* lanthanum bismuth oxide (La3Bi5O12) in P-1: r2SCAN+U unit-cell volume (40 atoms) 715.2 Å³, volume per atom 17.88 Å³
* cubic elpasolite Cs2NaLaBr6 in Fm-3m: r²SCAN unit-cell volume 1560 Å³, number of formula units Z 4